Calculated properties

| Crystal | Symmetry | System | Method | Remark | Result | experiment |
|---|---|---|---|---|---|---|
| La₂OSe₂ | Ibam | - | r²SCAN | - | mean atomic volume 24.5 Å³ per atom | - |
| O in an interfacial interstitial site of the Si₀.₇₅Ge₀.₂₅/Si(001) heterostructure | - | sheet concentration of 0.84×10¹⁴ atoms/cm² | r²SCAN | the alloy is an ordered stand-in; a nearly equal site gives another shift | impurity energy at the interface relative to the Si interior -0.04 eV; dopant energy at the interface relative to that in bulk Si₀.₇₅Ge₀.₂₅ 0.02 eV; change in the band discontinuities (Si₀.₇₅Ge₀.₂₅ minus silicon) 0.02 eV | - |
| LaCaSrSbO₆ | Pc | - | r²SCAN | - | m_e* 0.68 m_0 | - |
| HfVB4 | Pmma | 2 + 2 superlattice | TPSS | - | E_form -0.85 eV atom⁻¹ | - |
| Zn₆RuNi₅ | Cmmm | - | r²SCAN | - | interband imaginary permittivity ε″ at 0.5 eV 53; interband imaginary permittivity ε″ at 0.75 eV 47; interband imaginary permittivity ε″ at 1 eV 34; interband imaginary permittivity ε″ at 1.25 eV 30; interband imaginary permittivity ε″ at 1.5 eV 26; interband imaginary permittivity ε″ at 2 eV 18 | - |
| C₆H₁₅Cl₂N | P1̄ | - | r2SCAN+rVV10 | - | energy above the convex hull 95 meV atom⁻¹; cohesive energy of the solid 3.97 eV atom⁻¹; ρ 1.32 g/cm³ | - |
| PdSe2 | Pa-3 | - | r²SCAN | - | SC gap 0.91 meV; relative variation of the superconducting energy gap Δ 22 %; London penetration length 76 nm; ξ 49 nm; electronic heat capacity coefficient renormalised by electron-phonon coupling 8.1 mJ/(K² mol of formula units); electronic density of states N(E_F) for both spin directions 0.62 per eV per atom | - |
| beta-In₂S₃ | - | P atom occupying a S lattice site, 16h position, fractional coordinates 0, 0.02, 0.41 | HSE06 | - | donor level (0/+) above E_v 0.29 eV; donor level (0/+) below E_c 1.57 eV; acceptor level (-/0) above E_v 0.53 eV; acceptor level (-/0) below E_c 1.34 eV | - |
| AgNO2 | Imm2 | (100) surface, ending in AgNO2 over AgNO2 | r2SCAN+rVV10 | - | E_surf 0.28 J m⁻² | - |
| Ga₄ZnAu₃Sr₂ | P4̄m2 | - | r²SCAN | - | G-modulus 25.4 GPa; Young modulus 68.4 GPa; negative ratio of transverse to axial strain 0.35; ρ 8.76 g/cm³; bulk modulus 74.4 GPa; universal anisotropy index A^U 0.37 | - |
| Sb₂Si₃O₉ | P6₃/m | - | r2SCAN+rVV10 | - | exfoliation energy normalised by in-plane area 45.8 meV Å⁻² | - |
| zinc-blende CdS | F-43m | Pd substituting for Cd, 1 in 16 | r²SCAN | - | theoretical maximum gap around the Fermi energy 0.602 eV; theoretical occupied-unoccupied gap 0.000 eV | undoped CdS (zincblende, F-43m): band gap = 2.4 eV (300 K, direct) |
| ordered Ba₂Zn₀.₅Cd₀.₅ | Cmmm | - | r2SCAN+SOC | - | mean atomic volume 45.7 Å³ per atom | - |
| In₂Ni₂Ba | C2/m | - | r²SCAN | - | hyperbolic window width 0.00 eV; avg. Im ε_inter for λ from 800 to 2500 nm 35 | - |
| H₈N₂ClF | F4̄3m | - | HSE06 | - | m_e* 0.45 m_0 | - |
| TaLi₂O₃ | Fddd | - | r²SCAN | - | E_form -2.57 eV atom⁻¹ | - |